* SrB2S4 (R-3): an estimate of Ce³⁺'s light (r2SCAN+U ΔSCF and a learned potential's force constants, scaled to measurement) estimated Ce³⁺ 5d→4f emission energy 2.67 eV